First-principles data

Calculations on LaZnGa₄ (space group #191) with r²SCAN yield a real part of the dielectric constant at a wavelength of 633 nm of -18 and a dielectric loss factor ε″ at 633 nm wavelength of 26.
With r²SCAN, we obtain for LaNiPdAs2 (space group P4/nmm) a real part of the dielectric constant at a wavelength of 633 nm of 2.0 and a dielectric loss factor ε″ at 633 nm wavelength of 14.